DFT results

tetragonal NbPrNaKO$_5$ (P4/nmm) by DFT-HSE06 -> electronic permittivity 3.20, refractive index 1.79, birefringence 0.049, reflectance below the gap 0.080, electronic polarisability 13.9 Å³ per formula unit
monoclinic FeSb$_3$P$_4$O$_{16}$ (Pm) by r²SCAN+U -> hole mass (along b) 0.58 m_e, hole mass (at 2° from a) 4.1 m_e, hole mass (at 2° from the normal to the ab plane) 44 m_e
HfTi3O8 (Ia-3) by DFT-HSE06 -> net moment 0.00 μB/atom
orthorhombic Cu$_4$ScY (Immm) by DFT-r2SCAN -> permittivity at 633 nm (ε1) -12, permittivity at 633 nm (ε2) 8.0
orthorhombic Sn$_3$AlIn$_2$Y$_2$ (Pmmm) by DFT-r2SCAN -> nearest neighbours (In–Al) 3.14 Å, nearest neighbours (In–Sn) 3.17 Å, nearest neighbours (Y–Sn) 3.20 Å
Sc2TeSe (R-3m) by DFT-r2SCAN -> reflectance (450 nm) 21 %, reflectance (550 nm) 28 %, reflectance (633 nm) 46 %, reflectance (650 nm) 49 %
monoclinic Ba$_{12}$InC$_{18}$H$_4$ (C2/m) by r²SCAN+rVV10 -> net moment 0.00 μB/atom
orthorhombic barium thiosilicate (Ba$_2$SiS$_4$) (Ama2), substitutional germanium on the silicon site (GeSi), 1 in 4 by DFT-r2SCAN -> substitution energy 1.13 eV